Simulation summary

## AgMg2AlSe4 (#121)
HSE06 results
p-type Fermi surface complexity factor calculated with the HSE06 hybrid functional: 2.8
hole mass mh along the lowest-mass direction with the HSE06 hybrid functional: 1.81 m0
HSE06 hole effective mass along the heaviest direction: 2.81 m0
min[E_VB1(k) − E_VB2(k)] for the top two valence bands near the VBM (HSE06): 0.10 eV
assured hole Fermi surface complexity factor (HSE06): 1.1
assured valence-band density of states effective mass at the HSE06 level: 1.63 m0